First-principles data

1. GaAlO3 [Cm]: PBEsol cell volume V (Z = 4) 200.0 Å³, volume per atom 10.00 Å³
2. Hf2Zr2CN3 [R-3m]: r²SCAN cell volume V (hexagonal axes, 24 atoms) 289.4 Å³
3. Ga1 Sb1: r²SCAN cell volume V 229.4 Å³, number of atoms in the cell 8, volume per atom 28.68 Å³
4. Cl6 Cr1 Cs2 K1 [Fm-3m]: r²SCAN+U+rVV10 cell volume V 1180 Å³, number of atoms in the cell 40
5. Al1 N1: PBEsol cell volume V 41.84 Å³, number of formula units Z 2
6. Sc4Rh2PdCu [R-3m]: r²SCAN cell volume V (hexagonal axes, 24 atoms) 407.5 Å³, volume per atom 16.98 Å³
7. K1 La1 Pb1 Se1 Te2 [Cmcm]: MACE-MPA-0 (machine-learned potential) cell volume V 917.9 Å³, number of formula units Z 4, volume per atom 38.25 Å³
8. Fe1 In1 Nb1 Ru1 [F-43m]: PET-OMat-S (machine-learned potential) cell volume V (16 atoms) 248.7 Å³